Computed values

Compound; Space group; Method; Electronic heat capacity coefficient γel (r2SCAN functional) [mJ/(mol K²)]
Sm3Ir3Zn; Cmcm; r2SCAN with the coupling to phonons; 19.46
orthorhombic Mo3C2; Pnnm, no. 58; r2SCAN with the coupling to phonons; 10.38
hexagonal ZnPdDy; P-62m, no. 189; r2SCAN with the coupling to phonons; 8.47
hexagonal Ga2Cu2ZrHf; P-6m2, no. 187; r2SCAN with the coupling to phonons; 3.61